Crystal; Symmetry; Theory; Formation energy [eV atom⁻¹]
KPbPu2Br8; P2/m; r²SCAN+rVV10; -1.68